Simulation summary

At the r²SCAN level, Na<sub>3</sub>Ru<sub>4</sub>O<sub>12</sub> (#1) shows a bulk modulus B<sub>0</sub> of 69 GPa.

According to r²SCAN, Ti<sub>2</sub>In<sub>3</sub> (#83) has a bulk modulus B<sub>0</sub> of 88 GPa.

According to PET-OMAD-S (machine-learned potential), Rh2Ni (Immm) has a bulk modulus B<sub>0</sub> of 258 GPa.

At the r²SCAN level, Y<sub>10</sub>FeCd<sub>3</sub> (#194) shows a bulk modulus B<sub>0</sub> of 50 GPa.

At the r²SCAN level, Y<sub>5</sub>Sc<sub>4</sub>Al<sub>4</sub> (#12) shows a bulk modulus B<sub>0</sub> of 60 GPa.

At the r²SCAN level, SrCuZnGa (#160) shows a bulk modulus B<sub>0</sub> of 54 GPa.

Experiment gives Ho (P63/mmc) a bulk modulus of 39.7 GPa (298 K, isothermal). According to revTPSS, hcp holmium (#194) has a bulk modulus B<sub>0</sub> of 44 GPa.

At the r²SCAN level, Sc<sub>4</sub>Pt<sub>3</sub>Ga (#229) shows a bulk modulus B<sub>0</sub> of 134 GPa.

At the r²SCAN+rVV10 level, Cu<sub>2</sub>CdGeTe<sub>3</sub>Se (#8) shows a bulk modulus B<sub>0</sub> of 57 GPa.

According to HSE06, CsAcTe2 (P63/mmc) has a bulk modulus B<sub>0</sub> of 23 GPa.

According to PET-OMat-S (machine-learned potential), Sc<sub>4</sub>AgMg<sub>2</sub>In (#166) has a bulk modulus B<sub>0</sub> of 59 GPa.

At the r²SCAN+U level, Co<sub>2</sub>Mn<sub>3</sub>Ti(PO<sub>4</sub>)<sub>6</sub> (#1) shows a bulk modulus B<sub>0</sub> of 139 GPa.